According to DFT-r2SCAN, LiSc4Se5S (C2/m) has a B$_0$ of 63 GPa.

At the r2SCAN+rVV10 level, Zn(0001) on N-ended Ta2N(−12−11) (ε-Fe2N structure) shows an ideal work of separation of 2.12 J/m2, a Young contact angle θ$_Y$ of 0 ° and a vertical distance across the interface of 1.44 Å.

According to DFT-r2SCAN, In3Ga4Sn2 (P-1) has an imaginary part of the dielectric constant due to interband transitions at 0.5 eV of 191, an imaginary part of the dielectric constant due to interband transitions at 0.75 eV of 117, an imaginary part of the dielectric constant due to interband transitions at 1 eV of 86, an imaginary part of the dielectric constant due to interband transitions at 1.25 eV of 62, an imaginary part of the dielectric constant due to interband transitions at 1.5 eV of 45 and an imaginary part of the dielectric constant due to interband transitions at 2 eV of 26.

At the DFT-r2SCAN level, hexagonal Sc$_5$P$_3$ (P6$_3$/mcm, #193) shows an unscreened Drude plasma energy of 2.48 eV, a lowest bare plasma energy over all polarisations of 2.08 eV, a lowest plasmon excitation energy of 17.32 eV, a total solar absorptance of an opaque surface of 53 %, a daylight transmittance of a 10 nm film of 45 % and a spectral extent of optical hyperbolicity of 0.00 eV.